DFT results

1. CaTi2SnO6 in Pmn21: GGA-PBEsol mass density 4.97 g/cm3, ΔE vs. competing phases 65 meV/atom
2. aluminum fluoride (AlF$_3$) in Cmcm, substitutional oxygen on the fluorine site ($\mathrm{O_{F}}$), 4c position, (x, y, z) = (0, 0.03, 0.25): r2SCAN with HSE06 band edges ZPL energy for electron capture by the 0 charge state 5.15 eV, lattice reorganization energy λ (e⁻ capture, initial q = 0) 1.91 eV, average phonon energy for electron capture in charge state 0 73 meV, Huang–Rhys factor (lower bound) for electron capture in the 0 charge state 26.3, PL peak position for radiative electron capture by the 0 charge state 3.24 eV
3. CdZn4Se5 in I-4m2, neutral Cd vacancy: r2SCAN+rVV10 vacancy-induced change in total magnetic moment 0.00 μB
4. vanadium cobalt germanide (V$_2$CoGe) in P2$_1$/m: r²SCAN partial DOS of V 3d states at E$_F$ per eV and V atom 0.91, partial DOS of Co 3d states at E$_F$ per eV and Co atom 0.66, partial DOS of Ge 4s states at E$_F$ per eV and Ge atom 0.010, partial DOS of Ge 4p states at E$_F$ per eV and Ge atom 0.083